Simulation summary

At the r2SCAN meta-GGA level, BaCrSiO5 (C2/c) (remark: another spin order may be lower) shows a total magnetic moment per formula unit of 2.0 μB.
At the r2SCAN meta-GGA level, FeRb3O3 (C2/m) shows a total magnetic moment per formula unit of 0.00 μB.
According to r2SCAN meta-GGA, Ni3AsTe2 (P6_3/mmc) has a total magnetic moment per formula unit of 0.00 μB.
According to PBE+U, HfCoF6 (Cmme) has a total magnetic moment per formula unit of 0.00 μB.
At the DFT (PBE) level, AlRuLa2O6 (P4/mmm) shows a total magnetic moment per formula unit of 0.00 μB.
At the r²SCAN+rVV10 level, CuMg2 (Fddd) shows a total magnetic moment per formula unit of 0.00 μB.
According to r²SCAN+U, SnNiZnF6 (P312) has a total magnetic moment per formula unit of 0.00 μB.
According to r2SCAN meta-GGA, ZnAg2Ba6 (Fmmm) has a total magnetic moment per formula unit of 0.00 μB.